{"compound": "GaPO3S", "space_group": "P1, triclinic", "system": "electrons", "method": "r2SCAN+SOC", "Seebeck coefficient at 600 K (doping 1e+18 per cm³) [μV/K]": -497, "Seebeck coefficient at 600 K (doping 1e+19 per cm³) [μV/K]": -301, "Seebeck coefficient at 600 K (doping 1e+20 per cm³) [μV/K]": -127}